Computed values

[r2SCAN+rVV10] orthorhombic Sr2P [Cmce]: energy above the ground-state hull = 79 meV per atom, cohesive energy = 3.48 eV atom⁻¹, density = 2.69 g/cm3
[HSE06+SOC] rhombohedral MgZrO3 [R3c], holes: Seebeck coefficient (1e+18 cm⁻³ doping, 300 K) = 848 μV/K, Seebeck coefficient (1e+19 cm⁻³ doping, 300 K) = 649 μV/K, Seebeck coefficient (1e+20 cm⁻³ doping, 300 K) = 451 μV/K, Seebeck coefficient (1e+21 cm⁻³ doping, 300 K) = 254 μV/K
[r2SCAN with HSE06 band edges] hexagonal Dy3CuGeSe7 [P6_3], V_Se, site 6c at 0.09 0.57 0.75 (remark: further charges may be stable; 4f levels left out): (2+/0) thermodynamic transition level above the valence band edge = 0.54 eV, (2+/0) thermodynamic transition level below the conduction band edge = 1.50 eV
[r2SCAN] rhombohedral Pd2PtSn4 [R-3m]: interband ε2 at 0.5 eV = 34, interband ε2 at 0.75 eV = 28, interband ε2 at 1 eV = 37, interband ε2 at 1.25 eV = 28, interband ε2 at 1.5 eV = 20, interband ε2 at 2 eV = 20
[r2SCAN] Mn5Ga2Al [P4/mmm]: volume per atom = 13.6 Å3/atom
[r2SCAN+rVV10] amorphous Ge27Te73 (remark: a learned potential made the glass; this method failed its lab check; its conductivities tend to be low): Allen–Feldman thermal conductivity κAF at T = 600 K = 0.128 W/(m·K)
[r2SCAN] PrAu2In [Fm-3m], (110) surface, ending in PrAu2In over PrAu2In: WF = 3.50 eV
[HSE06] orthorhombic K(H2S)(SH) [Cmc2_1]: calculated Eg^dir = 4.77 eV, bandgap calculated with spin–orbit coupling (SOC) = 4.76 eV